Within PET-MAD-S 1.6 (machine-learned potential), ZrVW in No. 74 (+1.2% [001] uniaxial strain) is found to have an average volume per atom of 17.7 Å3/atom.
Electrons in the conduction band of ordered MgSn0.5Ge0.5P2 in No. 82 was studied in r2SCAN with spin–orbit coupling, where its Seebeck coefficient (1e+18 cm⁻³ doping, 900 K) equals -724 uV/K, its Seebeck coefficient (1e+19 cm⁻³ doping, 900 K) equals -526 uV/K, its Seebeck coefficient (1e+20 cm⁻³ doping, 900 K) equals -331 uV/K and its Seebeck coefficient (1e+21 cm⁻³ doping, 900 K) equals -158 uV/K.
Bi6MgNb3O18 in No. 1 was studied in r²SCAN, where its hydrostatic pressure coefficient of the energy gap equals -50.4 meV/GPa, its calculated volume deformation potential of the band gap aV equals 3.52 eV, its calculated aV (lowest direct gap) equals 2.62 eV and its bulk modulus (K) equals 69.8 GPa.
La4MgTe7 in No. 8 was studied in r2SCAN+rVV10, where its Pugh ratio (K/G) equals 2.23, its longitudinal acoustic velocity equals 3.50 km/s, its speed of sound (transverse waves) equals 1.86 km/s, its mean acoustic wave velocity equals 2.07 km/s, its Debye temperature (ΘD) equals 190 K and its glass limit of κ_lat equals 0.38 W/m-K.
Within r²SCAN, LaCu2Ag in R-3m is found to have an ωp of 4.50 eV, an rms band velocity at the Fermi level of 4.81 ×10⁵ m/s, a ρ·λ of 13.1 ×10⁻¹⁶ Ω m², a lowest free-carrier plasma energy of 2.97 eV, a maximum plasma frequency of 5.09 eV and a figure of merit ρλ along the optimal transport axis of 10.6 ×10⁻¹⁶ Ω m².
CsCu4Se3 in No. 123 was studied in r²SCAN, where its shortest Cu–Se bond length equals 2.42 angstrom and its shortest Cs–Se bond length equals 3.67 angstrom.
The (20-3) surface of Li2Sr4(O2)5 in C2/m was studied in r²SCAN, where its VBM depth below vacuum equals 4.92 eV.
A Ca vacancy in CaGa2As2 in No. 166 (Δμ at the growth limit of lowest defect ΔHf) was studied in r2SCAN with HSE06 band edges (remark: further charges may be stable), where its formation energy with the Fermi level at midgap equals -0.35 eV.
Within HSE06+D3, Ca2N in No. 166 is found to have a G (polycrystalline average) of 18.4 GPa, a tensile modulus (isotropic) of 47.9 GPa, an isotropic Poisson's ratio of 0.304, a single-crystal elastic constant C11 of 115 GPa, a single-crystal elastic constant C12 of 30.7 GPa and a single-crystal elastic constant C13 of 6.8 GPa.
Within r²SCAN, the (100) face of FeCo5Al6 in No. 65 (terminated by FeCo5Al6 over FeCo5Al6) is found to have a directionally averaged tensile surface stress of 0.9 N/m.
Mg6PdAg2 in P-3m1 was studied in r²SCAN, where its bulk resistivity times mean free path along the axis where the product is largest equals 11.8 ×10⁻¹⁶ Ω m².
Y2NiGe6 in No. 38 was studied in r²SCAN, where its unscreened plasma energy of the conduction electrons equals 4.09 eV, its minimum unscreened ħω_p over polarizations equals 2.31 eV, its energy of the lowest plasmon mode equals 16.06 eV, its −ε′/ε″ (633 nm) equals 0.03, its opaque-surface solar absorptance α_sol equals 40 % and its visible light transmission (VLT) through a 10 nm film equals 22 %.